{"formula": "Zr35Po", "sg": "P-6m2", "xc": "r2SCAN", "conventional cell volume (36 atoms) [Å³]": 846.7}
{"formula": "Zr₂Ru₅Si₂Sb", "sg": "P4/mbm", "xc": "r2SCAN", "conventional cell volume [Å³]": 312.6, "number of formula units Z": 2}
{"formula": "NaMn3(CO3)4", "sg": "R32", "xc": "r2SCAN+U", "conventional cell volume (hexagonal axes, 60 atoms) [Å³]": 641.4, "volume per atom [Å³]": 10.69}
{"formula": "Sr₃BPO₃", "sg": "P6₃/mmc", "xc": "r2SCAN", "conventional cell volume [Å³]": 305.5, "number of formula units Z": 2, "volume per atom [Å³]": 19.10}
{"formula": "Ce2N2Te", "sg": "P-3m1", "xc": "r2SCAN", "conventional cell volume (5 atoms) [Å³]": 101.9}
{"formula": "Ge₂Si", "sg": "P4₂/ncm", "xc": "r2SCAN", "conventional cell volume (12 atoms) [Å³]": 271.0}
{"formula": "LiSr₅GdMg₅O₁₂", "sg": "P2₁/m", "xc": "HSEsol", "conventional cell volume (48 atoms) [Å³]": 604.8, "volume per atom [Å³]": 12.60}
{"formula": "intermetallic Ta₃Co₂Au₃", "sg": "P4/mmm", "xc": "r2SCAN", "conventional cell volume [Å³]": 127.4, "number of atoms in the cell": 8}
{"formula": "cesium potassium lithium oxide Cs₃KLi₄O₄", "sg": "P1", "xc": "r2SCAN", "conventional cell volume [Å³]": 299.9, "number of atoms in the cell": 12}
{"formula": "Ti₂Nb₂C₃As", "sg": "P6₃/mmc", "xc": "PBEsol", "conventional cell volume (16 atoms) [Å³]": 190.6}
{"formula": "intermetallic Nb₃Ag₂", "sg": "I4/mmm", "xc": "HSE06", "conventional cell volume (10 atoms) [Å³]": 176.4}
{"formula": "calcium lanthanum oxide CaLa₂O₄", "sg": "R3̄m", "xc": "PBE", "conventional cell volume (hexagonal axes) [Å³]": 341.9, "number of atoms in the cell": 21}
{"formula": "intermetallic Mo₂Re", "sg": "Fmmm", "xc": "PBE", "conventional cell volume [Å³]": 186.8, "number of atoms in the cell": 12}
{"formula": "hafnium tin oxide Hf₃SnO₈", "sg": "C222", "xc": "PBEsol", "conventional cell volume (24 atoms) [Å³]": 331.4}
{"formula": "Li₁₆Nb₂N₈O", "sg": "R3̄", "xc": "SevenNet-0 (machine-learned potential)", "conventional cell volume (hexagonal axes) [Å³]": 800.0, "number of formula units Z": 3}
{"formula": "magnesium cadmium zinc sulfide MgCdZn₂S₄", "sg": "I4̄2m", "xc": "PET-OMAD-S (machine-learned potential)", "conventional cell volume [Å³]": 341.0, "number of formula units Z": 2, "volume per atom [Å³]": 21.32}
{"formula": "intermetallic Ir₂Co₄AlGa₅", "sg": "I4/mmm", "xc": "HSE06", "remark": "doubtful", "conventional cell volume [Å³]": 305.6, "number of atoms in the cell": 24}
{"formula": "copper cobalt sulfide CuCoS₂", "sg": "P6₃/mmc", "xc": "PBEsol", "conventional cell volume [Å³]": 124.2, "number of formula units Z": 2}
{"formula": "intermetallic TaRu₃", "sg": "P6₃/mmc", "xc": "r2SCAN", "conventional cell volume (8 atoms) [Å³]": 116.2}
{"formula": "TaCO4", "sg": "I41/a", "xc": "r2SCAN+rVV10", "conventional cell volume (Z = 16) [Å³]": 1316}
{"formula": "intermetallic TmCu₄Ag", "sg": "F4̄3m", "xc": "r2SCAN", "conventional cell volume [Å³]": 347.0, "number of atoms in the cell": 24}
{"formula": "K₂PbSeSO₈", "sg": "R3m", "xc": "LDA", "conventional cell volume (hexagonal axes, Z = 3) [Å³]": 529.4}
{"formula": "Hf3As2S3", "sg": "P-62m", "xc": "PET-OMAD-S (machine-learned potential)", "conventional cell volume [Å³]": 158.7, "number of formula units Z": 1}
{"formula": "tin fluoride SnF₄", "sg": "I4/mmm", "xc": "r2SCAN+rVV10", "conventional cell volume (10 atoms) [Å³]": 126.6}
{"formula": "iron copper palladium nitride Fe₅CuPd₂N₂", "sg": "I4/mmm", "xc": "SevenNet-l3i5 (machine-learned potential)", "conventional cell volume [Å³]": 232.7, "number of atoms in the cell": 20}
{"formula": "indium tin telluride InSn₂Te₃", "sg": "P3̄m1", "xc": "PET-OMAD-S (machine-learned potential)", "conventional cell volume [Å³]": 181.6, "number of formula units Z": 1}
{"formula": "tantalum niobium titanium carbide Ta₂Nb₃TiC₆", "sg": "Pm", "xc": "PET-OMat-S (machine-learned potential)", "conventional cell volume (12 atoms) [Å³]": 134.1}
{"formula": "CdCN₂", "sg": "P6̄m2", "xc": "r2SCAN+rVV10", "conventional cell volume [Å³]": 51.40, "number of atoms in the cell": 4}
{"formula": "InB₄P₃Sb₂", "sg": "R3m", "xc": "r2SCAN+rVV10", "conventional cell volume (hexagonal axes, 30 atoms) [Å³]": 500.8}
{"formula": "Ga", "sg": "R-3m", "xc": "LDA", "conventional cell volume (hexagonal axes) [Å³]": 760.5, "number of atoms in the cell": 36}
{"formula": "Ca₂MgSi₂O₇", "sg": "P4̄2₁m", "xc": "r2SCAN", "conventional cell volume (Z = 2) [Å³]": 304.6}
{"formula": "alpha-PbTeO₃", "xc": "r2SCAN", "conventional cell volume [Å³]": 2183, "number of formula units Z": 24}